Simulation summary

* Ba1 Mg2 P2 (space group P-3m1), at a temperature of 600 K: r²SCAN+rVV10 lattice thermal conductivity 3.3 W/(m K), isotopically pure lattice thermal conductivity 3.3 W/(m K), lattice thermal conductivity in 100 nm grains 2.3 W/(m K), lattice thermal diffusivity 2.0 mm²/s, isochoric heat capacity 1.62 MJ/(m³ K), heat capacity weighted anharmonic linewidth percent of frequency 2.7
* As1 Bi1 La4 Te2 (space group P2/m): r²SCAN+rVV10 field gradient Vzz (Bi) 3.52 ×10²¹ V/m², field gradient's asymmetry (Bi) 0.12, quadrupole coupling size (Bi) 35.9 MHz, highest NQR line (Bi) 5.98 MHz, field gradient Vzz (As) 0.90 ×10²¹ V/m², field gradient's asymmetry (As) 0.40
* Cs1 Lu1 O7 P2 (space group P21/c): r2SCAN electrons per atom (filled shells, P 3p) 1.1, band centre from the valence band top (filled shells, P 3p) -5.05 eV, electrons per atom (filled shells, O 2p) 5.0, band centre from the valence band top (filled shells, O 2p) -2.65 eV
* stannite CuZn2GaSe4 (space group I-42m): r2SCAN (remark: signs depend on the cell's orientation) electrons' part of the Pockels coefficient (r63) -2.14 pm/V, electrons' part of the Pockels coefficient (r41) -2.18 pm/V